Y3Ru2Cu (P4/mmm) / r2SCAN meta-GGA (remark: doubtful) / Drude plasma energy (in the basal plane): 4.200 eV